Formula & Symmetry & Functional & Result \\
\hline
beryllium & P63/mmc & PBE & unit cell volume (2 atoms) 15.63 Å³; volume per atom 7.815 Å³ \\
Mg7MnGa8Al8O32 & C2 & r2SCAN & unit cell volume (112 atoms) 1086 Å³ \\
Au3Cu2Sn & R32 & PET-OMat-S (machine-learned potential) & unit cell volume (hexagonal axes, Z = 3) 337.7 Å³ \\
In4TeSe5 & P1 & r²SCAN+rVV10 & unit cell volume 302.7 Å³; number of formula units Z 1 \\